Simulation summary

Formula; Symmetry; Case; Functional; Mean high-frequency relative permittivity; Static refractive index n(0) averaged over directions
rhombohedral K2PbSe2O8; R-3m; (11-20) biaxial strain, ε_∥ = -2.4%, ε_⊥ = 0; DFT (PBEsol); 3.405; 1.845
orthorhombic Mg2CdSe3; Cmc2_1; -; DFT (PBEsol); 5.439; 2.332